Calculated properties

Crystal & Space group & System & Theory & Remark & Energy relative to the ferromagnetic start [meV per Ni atom] \\
\hline
tetragonal Pt$_{4}$Ni$_{3}$Sn & I4/mmm & spin-restricted & hybrid DFT (HSE06) & doubtful: it includes the strain energy of another functional's geometry & 588.0 \\